According to HSE, Na2GeBr2Cl2 [Cmmm, no. 65] has a calculated bandgap energy of 3.67 eV.